MnSiO3 [I4_1/a]; r2SCAN+U; Mn 3d PDOS per atom integrated over occupied states: 5.2; centre of gravity of the occupied Mn 3d states with respect to the top of the valence band: -2.80 eV; Si 3p PDOS per atom integrated over occupied states: 0.9; centre of gravity of the occupied Si 3p states with respect to the top of the valence band: -6.74 eV; O 2p PDOS per atom integrated over occupied states: 5.2; centre of gravity of the occupied O 2p states with respect to the top of the valence band: -4.77 eV
Ag7Zn3Ga2 [Fmmm]; DFT (r2SCAN); Ga 4p PDOS per atom integrated over occupied states: 3.0; mean energy of the filled gallium 4p states measured from the Fermi level: -3.47 eV
Gd2Cu2O2SeS [P4mm]; DFT (r2SCAN); Gd 5d PDOS per atom integrated over occupied states: 1.3; centre of gravity of the occupied Gd 5d states with respect to the top of the valence band: -4.27 eV; Gd 4f PDOS per atom integrated over occupied states: 7.1; centre of gravity of the occupied Gd 4f states with respect to the top of the valence band: -4.53 eV; Cu 3d PDOS per atom integrated over occupied states: 9.8; centre of gravity of the occupied Cu 3d states with respect to the top of the valence band: -2.15 eV
Pu2Al3Ge [R-3m]; DFT (r2SCAN); Pu 6d PDOS per atom integrated over occupied states: 2.5; mean energy of the filled plutonium 6d states measured from the Fermi level: -2.88 eV; Pu 5f PDOS per atom integrated over occupied states: 5.5; mean energy of the filled plutonium 5f states measured from the Fermi level: -1.06 eV; Al 3p PDOS per atom integrated over occupied states: 1.9; mean energy of the filled aluminum 3p states measured from the Fermi level: -3.45 eV
Mg2Au3Al2 [C2/m]; DFT (r2SCAN); Au 5d PDOS per atom integrated over occupied states: 9.7; mean energy of the filled gold 5d states measured from the Fermi level: -5.69 eV; Al 3p PDOS per atom integrated over occupied states: 2.6; mean energy of the filled aluminum 3p states measured from the Fermi level: -3.86 eV
K3TcO2(CN)4 [P-1]; DFT (r2SCAN); O 2p PDOS per atom integrated over occupied states: 4.7; centre of gravity of the occupied O 2p states with respect to the top of the valence band: -2.38 eV; N 2p PDOS per atom integrated over occupied states: 3.7; centre of gravity of the occupied N 2p states with respect to the top of the valence band: -2.70 eV
ussingite (Na2AlSi3O8(OH)); DFT (r2SCAN); O 2p PDOS per atom integrated over occupied states: 5.2; centre of gravity of the occupied O 2p states with respect to the top of the valence band: -2.55 eV
La2CoAgIn [P4/mmm]; DFT (r2SCAN); Ag 4d PDOS per atom integrated over occupied states: 9.8; mean energy of the filled silver 4d states measured from the Fermi level: -4.61 eV; In 5s PDOS per atom integrated over occupied states: 1.2; mean energy of the filled indium 5s states measured from the Fermi level: -6.00 eV; In 5p PDOS per atom integrated over occupied states: 2.2; mean energy of the filled indium 5p states measured from the Fermi level: -2.14 eV
C35H30BrFN4O4 [P1]; r2SCAN+rVV10; C 2p PDOS per atom integrated over occupied states: 2.7; centre of gravity of the occupied C 2p states with respect to the top of the valence band: -4.82 eV; H 1s PDOS per atom integrated over occupied states: 0.7; centre of gravity of the occupied H 1s states with respect to the top of the valence band: -5.27 eV; O 2p PDOS per atom integrated over occupied states: 4.6; centre of gravity of the occupied O 2p states with respect to the top of the valence band: -3.74 eV
Ca3Ni6Sb4As2 [Immm]; DFT (r2SCAN); Ni 3d PDOS per atom integrated over occupied states: 9.0; mean energy of the filled nickel 3d states measured from the Fermi level: -1.97 eV; Sb 5s PDOS per atom integrated over occupied states: 1.7; mean energy of the filled antimony 5s states measured from the Fermi level: -10.23 eV; Sb 5p PDOS per atom integrated over occupied states: 3.9; mean energy of the filled antimony 5p states measured from the Fermi level: -3.81 eV
ScCrRh4Al2 [P4/mmm]; DFT (r2SCAN); Sc 3d PDOS per atom integrated over occupied states: 1.8; mean energy of the filled scandium 3d states measured from the Fermi level: -3.05 eV; Cr 3d PDOS per atom integrated over occupied states: 4.8; mean energy of the filled chromium 3d states measured from the Fermi level: -2.10 eV; Rh 4d PDOS per atom integrated over occupied states: 8.4; mean energy of the filled rhodium 4d states measured from the Fermi level: -3.04 eV
Li3LuBr6 [C2]; r2SCAN+rVV10; Lu 5d PDOS per atom integrated over occupied states: 1.8; Lu 4f PDOS per atom integrated over occupied states: 14; centre of gravity of the occupied Lu 4f states with respect to the top of the valence band: -3.34 eV; Br 4p PDOS per atom integrated over occupied states: 5.5; centre of gravity of the occupied Br 4p states with respect to the top of the valence band: -1.38 eV
Ba4InNb3O12 [Im-3m]; DFT (r2SCAN); Ba 5p PDOS per atom integrated over occupied states: 5.9; mean energy of the filled barium 5p states measured from the Fermi level: -13.80 eV; In 5s PDOS per atom integrated over occupied states: 0.5; mean energy of the filled indium 5s states measured from the Fermi level: -8.59 eV; In 5p PDOS per atom integrated over occupied states: 0.7; mean energy of the filled indium 5p states measured from the Fermi level: -6.55 eV
Sc2CrC2 [C2/m]; DFT (r2SCAN); Sc 3d PDOS per atom integrated over occupied states: 1.7; Cr 3d PDOS per atom integrated over occupied states: 5.0; mean energy of the filled chromium 3d states measured from the Fermi level: -2.47 eV; C 2p PDOS per atom integrated over occupied states: 3.4; mean energy of the filled carbon 2p states measured from the Fermi level: -2.99 eV
RbKEu2Bi2 [P4mm]; r2SCAN+rVV10; Rb 4p PDOS per atom integrated over occupied states: 6.0; centre of gravity of the occupied Rb 4p states with respect to the top of the valence band: -12.69 eV; K 3p PDOS per atom integrated over occupied states: 6.0; centre of gravity of the occupied K 3p states with respect to the top of the valence band: -15.67 eV; Eu 5d PDOS per atom integrated over occupied states: 1.3; Eu 4f PDOS per atom integrated over occupied states: 6.9
ZnAl2(SeO3)4 [Pc]; DFT (r2SCAN); Zn 3d PDOS per atom integrated over occupied states: 9.9; centre of gravity of the occupied Zn 3d states with respect to the top of the valence band: -4.75 eV; Al 3p PDOS per atom integrated over occupied states: 0.8; centre of gravity of the occupied Al 3p states with respect to the top of the valence band: -5.11 eV; Se 4p PDOS per atom integrated over occupied states: 2.1; centre of gravity of the occupied Se 4p states with respect to the top of the valence band: -5.08 eV
ZrZnInGa [Pmmm]; DFT (r2SCAN); Zr 4d PDOS per atom integrated over occupied states: 3.5; mean energy of the filled zirconium 4d states measured from the Fermi level: -2.33 eV; Zn 3d PDOS per atom integrated over occupied states: 9.9; mean energy of the filled zinc 3d states measured from the Fermi level: -7.79 eV; In 5s PDOS per atom integrated over occupied states: 1.1; mean energy of the filled indium 5s states measured from the Fermi level: -6.50 eV
LiCe2Br6 [C2/m]; r2SCAN+rVV10; Ce 5d PDOS per atom integrated over occupied states: 1.5; Ce 4f PDOS per atom integrated over occupied states: 1.4; centre of gravity of the occupied Ce 4f states with respect to the top of the valence band: -0.39 eV; Br 4p PDOS per atom integrated over occupied states: 5.4; centre of gravity of the occupied Br 4p states with respect to the top of the valence band: -4.86 eV
La2Mg2Ag9In [C222]; DFT (r2SCAN); In 5s PDOS per atom integrated over occupied states: 1.4; mean energy of the filled indium 5s states measured from the Fermi level: -6.08 eV; In 5p PDOS per atom integrated over occupied states: 2.9; mean energy of the filled indium 5p states measured from the Fermi level: -2.92 eV
Cs3PuO4(OH)2·H2O [P2_1/c]; r2SCAN+U; O 2p PDOS per atom integrated over occupied states: 4.7; centre of gravity of the occupied O 2p states with respect to the top of the valence band: -2.09 eV; H 1s PDOS per atom integrated over occupied states: 0.3; centre of gravity of the occupied H 1s states with respect to the top of the valence band: -5.80 eV
Bi2CoO6 [P4_2/mnm]; r2SCAN+U; O 2p PDOS per atom integrated over occupied states: 5.0; mean energy of the filled oxygen 2p states measured from the Fermi level: -2.90 eV
K3AsSe3 [P2_13]; r2SCAN+rVV10; K 3p PDOS per atom integrated over occupied states: 6.0; centre of gravity of the occupied K 3p states with respect to the top of the valence band: -13.18 eV; As 4s PDOS per atom integrated over occupied states: 1.8; centre of gravity of the occupied As 4s states with respect to the top of the valence band: -10.20 eV; As 4p PDOS per atom integrated over occupied states: 2.9; Se 4p PDOS per atom integrated over occupied states: 4.9
La4SbAsSe2 [P2/m]; r2SCAN+rVV10; La 5d PDOS per atom integrated over occupied states: 2.0; La 4f PDOS per atom integrated over occupied states: 0.2; mean energy of the filled lanthanum 4f states measured from the Fermi level: -2.19 eV; Sb 5s PDOS per atom integrated over occupied states: 1.4; mean energy of the filled antimony 5s states measured from the Fermi level: -9.25 eV; Sb 5p PDOS per atom integrated over occupied states: 3.6
RhPd2Ga3 [P4/mmm]; DFT (r2SCAN); Rh 4d PDOS per atom integrated over occupied states: 8.4; mean energy of the filled rhodium 4d states measured from the Fermi level: -3.12 eV; Pd 4d PDOS per atom integrated over occupied states: 9.3; mean energy of the filled palladium 4d states measured from the Fermi level: -3.77 eV; Ga 4s PDOS per atom integrated over occupied states: 1.0; mean energy of the filled gallium 4s states measured from the Fermi level: -7.74 eV
C6H4AgN3O3 [P2_1/c]; r2SCAN+rVV10; N 2p PDOS per atom integrated over occupied states: 3.0; centre of gravity of the occupied N 2p states with respect to the top of the valence band: -5.61 eV; H 1s PDOS per atom integrated over occupied states: 0.7; centre of gravity of the occupied H 1s states with respect to the top of the valence band: -6.35 eV
Sc3RuRh2Ga3 [P-62m]; DFT (r2SCAN); Ga 4s PDOS per atom integrated over occupied states: 1.2; mean energy of the filled gallium 4s states measured from the Fermi level: -6.75 eV; Ga 4p PDOS per atom integrated over occupied states: 2.2; mean energy of the filled gallium 4p states measured from the Fermi level: -2.85 eV
LaY2Al [P4/mmm]; DFT (r2SCAN); La 5d PDOS per atom integrated over occupied states: 2.5; mean energy of the filled lanthanum 5d states measured from the Fermi level: -0.93 eV; La 4f PDOS per atom integrated over occupied states: 0.1; mean energy of the filled lanthanum 4f states measured from the Fermi level: -0.57 eV; Y 4d PDOS per atom integrated over occupied states: 2.0; mean energy of the filled yttrium 4d states measured from the Fermi level: -1.32 eV
Ag2GaCrF8 [Cmmm]; r2SCAN+U; Ag 4d PDOS per atom integrated over occupied states: 9.9; centre of gravity of the occupied Ag 4d states with respect to the top of the valence band: -0.93 eV; Ga 4s PDOS per atom integrated over occupied states: 0.4; centre of gravity of the occupied Ga 4s states with respect to the top of the valence band: -7.75 eV; Ga 4p PDOS per atom integrated over occupied states: 0.5; centre of gravity of the occupied Ga 4p states with respect to the top of the valence band: -5.82 eV
LaCe2Ge [P21/m]; DFT (r2SCAN); Ce 4f PDOS per atom integrated over occupied states: 1.1; mean energy of the filled cerium 4f states measured from the Fermi level: -0.51 eV; Ge 4s PDOS per atom integrated over occupied states: 1.3; mean energy of the filled germanium 4s states measured from the Fermi level: -7.88 eV; Ge 4p PDOS per atom integrated over occupied states: 2.8; mean energy of the filled germanium 4p states measured from the Fermi level: -1.75 eV
In5Sb [Amm2]; DFT (r2SCAN); Sb 5p PDOS per atom integrated over occupied states: 3.3; mean energy of the filled antimony 5p states measured from the Fermi level: -2.82 eV
MgNi3C [Pm-3m]; DFT (r2SCAN); Ni 3d PDOS per atom integrated over occupied states: 8.8; mean energy of the filled nickel 3d states measured from the Fermi level: -2.17 eV; C 2p PDOS per atom integrated over occupied states: 3.6; mean energy of the filled carbon 2p states measured from the Fermi level: -5.70 eV
C18H14Cl2CoN2 [P2/c]; r2SCAN+rVV10; N 2p PDOS per atom integrated over occupied states: 3.6; centre of gravity of the occupied N 2p states with respect to the top of the valence band: -5.45 eV; H 1s PDOS per atom integrated over occupied states: 0.7; centre of gravity of the occupied H 1s states with respect to the top of the valence band: -6.34 eV; Co 3d PDOS per atom integrated over occupied states: 7.3; centre of gravity of the occupied Co 3d states with respect to the top of the valence band: -2.01 eV